First-principles data

Formula; Space group; Case; Functional; Result
Cr3N8P3; R-3m; -; DFT (PBE); "density 4.94 g/cm³; energy above competing phases 64 meV/atom; cohesive energy 4.95 eV/atom; states at Fermi level 0.02 per eV per atom"
Sb5Si3Zr4; P-4m2; -; r2SCAN+rVV10, for the best-conducting or the mean polarisation; energy of the lowest plasmon for the best-conducting or the mean polarisation 17.50 eV
Ca3Ge4Pt4; I-43m; no spin; DFT (r2SCAN); "density 8.60 g/cm³; cohesive energy 4.88 eV/atom; states at Fermi level 0.46 per eV per atom"
(001)-oriented E-phase NiSiTi surface; -; 10.5 Å film; DFT (PBE); density of states within about 0.2 eV of the Fermi level 0.833 states/eV per atom